Simulation summary

Formula  Space group  Theory  Result
BaCuScTe₃  Cmcm  PBE  density 5.85 g/cm³; energy above competing phases -24 meV/atom; cohesive energy 3.96 eV/atom
Nb₇Au  Im3̄m  PBEsol  density 10.19 g/cm³; mean distance to the nearest neighbour 2.819 Å; lattice constant a 6.511 Å; mean distance from Nb to its 8 nearest neighbours 2.819 Å; mean distance from Au to its 8 nearest neighbours 2.819 Å